Computed values

formula & space group & functional & constant-volume heat capacity at 50 K [J/(mol K)] & constant-volume heat capacity at 100 K [J/(mol K)] & constant-volume heat capacity at 200 K [J/(mol K)] & constant-volume heat capacity at 298 K [J/(mol K)] & constant-volume heat capacity at 600 K [J/(mol K)] & constant-volume heat capacity at 1000 K [J/(mol K)] \\
\hline
Ba2SrBi2 & Cmc21 & r2SCAN+rVV10 & 86.0 & 112.0 & 121.5 & 123.0 & 124.5 & 124.5 \\